orthorhombic HfO2 in Pbcn, compare: structure by PBEsol against the same structure relaxed again → PBEsol energy relative to the lower-energy structure in its trial report 41 meV per atom